Simulation summary

- La<sub>2</sub>CdZnAs<sub>2</sub>O<sub>2</sub> (space group P-4m2), Se<sub>O</sub> (site 1 of 2), 1 out of 16: HSEsol calculated largest gap near E<sub>F</sub> 1.529 eV, calculated occupied-unoccupied gap 1.529 eV
- cesium sodium selenide (Cs<sub>3</sub>NaSe<sub>2</sub>) (space group Ibam): r²SCAN+rVV10 ΔH<sub>f</sub> -1.28 eV/atom